| formula | symmetry | experimental value | theory | remark | formation energy [eV atom⁻¹] |
|---|---|---|---|---|---|
| TmAu3 | No. 59 | - | BEEF-vdW, with its ensemble's spread | - | -0.7 |
| PbInAlF6 | P312 | - | vdW-DF-C09 | - | -2.8 |
| La2PtAu3Sn4 | No. 115 | - | r²SCAN | - | -0.7 |
| RbK3Na2I6 | No. 12 | - | r²SCAN+rVV10 | - | -1.6 |
| FeB-type zirconium monosilicide | - | formation enthalpy = -37 kcal/mol (FeB type, 298 K) | r²SCAN+D4 | - | -1.0 |
| CaPd3Au2 | No. 191 | - | HSE | doubtful: it includes the strain energy of another functional's geometry | -0.5 |
| Mg3As2I12 | P2 | - | HSE | - | -0.7 |
| Ru5Ge | No. 65 | - | r²SCAN | doubtful: it includes the strain energy of another functional's geometry | 0.1 |